- Fe2P-type Pd2Ge, conduction-band electrons: HSE06 + SOC thermoelectric power at 300 K and a carrier density of 1e+18 cm⁻³ 3 uV/K, thermoelectric power at 300 K and a carrier density of 1e+19 cm⁻³ 3 uV/K, thermoelectric power at 300 K and a carrier density of 1e+20 cm⁻³ 3 uV/K, thermoelectric power at 300 K and a carrier density of 1e+21 cm⁻³ 2 uV/K
- MgSi2B12 (Pnma), electrons: HSE06 + SOC (PF/τ)_max (300 K) 6.8 ×10¹⁰ W/(m K² s), (PF/τ)_max (600 K) 18 ×10¹⁰ W/(m K² s), (PF/τ)_max (900 K) 34 ×10¹⁰ W/(m K² s)
- YFePd6 (P4/mmm): r2SCAN meta-GGA Fermi-level DOS projected onto Y 4d orbitals (per eV per Y atom) 0.36, Fermi-level DOS projected onto Fe 3d orbitals (per eV per Fe atom) 0.42, Fermi-level DOS projected onto Pd 4d orbitals (per eV per Pd atom) 0.46
- KCu2Sc3Se6 (C2/m): r2SCAN meta-GGA average Bader volume of K 25.7 Å3, average Bader volume of Cu 13.9 Å3, average Bader volume of Sc 10.6 Å3, average Bader volume of Se 33.6 Å3
- K3Eu(AsO4)2 (P21/m): r2SCAN meta-GGA cell volume per atom 16 Å³/atom
- BaSr(SO3)2 (C2/c): r2SCAN meta-GGA pressure derivative of the band gap -8.6 meV/GPa, theoretical band-gap deformation potential dE_g/d ln V 0.38 eV, theoretical volume deformation potential of the minimum direct band gap 0.28 eV, B 44.9 GPa
- Rb3CuHg2F9 (C2/m): r2SCAN meta-GGA net spin moment 0.0 μ_B/atom
- 1T-platinum(IV) sulfide, vacant sulfur site: r2SCAN+rVV10 with HSE06 band edges zero-phonon line energy E_ZPL for capture of a hole by the defect with charge -1 0.82 eV, Franck-Condon shift d_FC for capture of a hole by a center of charge -1 0.16 eV, mean energy of the phonons coupled to hole capture by a centre of charge -1 30 meV, lower-bound Huang-Rhys factor for capture of a hole by the defect with charge -1 5.2, classical barrier for nonradiative hole capture in charge state -1 0.70 eV, vertical emission energy for radiative hole capture by the -1 state 0.66 eV